DFT results

* beta-Si3N4 (space group No. 176), complex of a substitutional Al impurity at the Si site and an O interstitial: HSE (remark: the host may rearrange around Al_Si–O_i(-3)) total spin moment for q = -3 0 Bohr magnetons
* 4H-SiC (space group No. 186), complex of a substitutional P impurity at the C site and a substitutional Ti impurity at the Si site: HSE total spin moment for q = +1 0 Bohr magnetons, total spin moment for q = 0 1 Bohr magnetons
* HfZrO4 (space group Pc), F on O's site next to Si on Hf's site, an ordered alloy: HSE total spin moment for q = +1 0 Bohr magnetons, total spin moment for q = -1 0 Bohr magnetons
* anatase TiO2, complex of a substitutional Y impurity at the Ti site and a substitutional Y impurity at the Ti site: HSE total spin moment for q = 0 0 Bohr magnetons, total spin moment for q = -1 1 Bohr magnetons, total spin moment for q = -2 0 Bohr magnetons